{"formula": "Cd5BeS5Te", "sg": "P3m1, No. 156", "xc": "PBEsol", "remark": "without LO-TO splitting", "highest zone-center phonon [cm-1]": 590}
{"formula": "PdCuAsSe", "sg": "P4/nmm", "xc": "MACE-MPA-0 (machine-learned potential)", "remark": "without LO-TO splitting", "highest zone-center phonon [cm-1]": 204}
{"formula": "thorium nitride fluoride", "sg": "R-3m, No. 166", "case": "ε_biax = +2.25% in the (0001) plane", "xc": "SevenNet-0 (machine-learned potential)", "remark": "without LO-TO splitting", "highest zone-center phonon [cm-1]": 558}
{"formula": "BaRh2Zn", "sg": "R-3m", "xc": "HSE06", "remark": "without LO-TO splitting", "highest zone-center phonon [cm-1]": 219}
{"formula": "FeNi2Se4", "sg": "C2/m, No. 12", "xc": "r2SCAN", "remark": "doubtful; without LO-TO splitting", "highest zone-center phonon [cm-1]": 229}
{"formula": "hafnium trisulphide", "sg": "P21/m, No. 11", "case": "[100], [010] shear strain component = +5.4%", "xc": "rVV10", "remark": "without LO-TO splitting", "highest zone-center phonon [cm-1]": 491, "measured": "unstrained HfS3 (ZrSe3 type, P21/m): highest zone-centre phonon = 525 cm⁻¹ (Bu mode, S-S pair stretch, infrared transmission)"}
{"formula": "NbPtCu4", "sg": "F-43m, No. 216", "case": "+1.6% (110) biaxial strain, out-of-plane dimension fixed", "xc": "PBEsol", "remark": "without LO-TO splitting", "highest zone-center phonon [cm-1]": 365}
{"formula": "Ge2STe", "sg": "R3m", "case": "at 2 GPa", "xc": "r²SCAN+rVV10", "remark": "without LO-TO splitting", "highest zone-center phonon [cm-1]": 228}
{"formula": "Hf3Ga", "sg": "Pm-3n, No. 223", "xc": "r2SCAN", "remark": "without LO-TO splitting", "highest zone-center phonon [cm-1]": 223}
{"formula": "GaAlTeO6", "sg": "P42nm, No. 102", "xc": "r2SCAN", "remark": "without LO-TO splitting", "highest zone-center phonon [cm-1]": 815}
{"formula": "NaRhF6", "sg": "R-3, No. 148", "xc": "SevenNet-l3i5 (machine-learned potential)", "remark": "without LO-TO splitting", "highest zone-center phonon [cm-1]": 583}
{"formula": "CuAgHgSnS4", "sg": "I-4", "xc": "GAM", "remark": "without LO-TO splitting", "highest zone-center phonon [cm-1]": 306}